Computed values

anisotropic Eliashberg theory in r2SCAN run on V₂CP MAX phase, spin-orbit: if heavy finished: superconducting transition temperature from anisotropic Eliashberg theory in r2SCAN, including any correction for spin-orbit coupling = 0.2 K